Q: What does DFT (r2SCAN) give for Ni3Pt (112) (I4/mmm) (terminated by Ni3Pt over Ni3Pt)?
A: The outward relaxation of surface Ni atoms relative to the slab center is -0.02 Å and the outward relaxation of surface Pt atoms relative to the slab center is 0.00 Å.

Q: What does DFT (r2SCAN) give for Y3Pd2Zn (P4/mmm)?
A: The rigidity modulus is 33.2 GPa, the Young's modulus E is 88.0 GPa, the Poisson's ratio is 0.33, the ρ is 6.93 g/cm3, the bulk modulus of elasticity is 84.1 GPa and the universal elastic anisotropy (AU) is 0.12.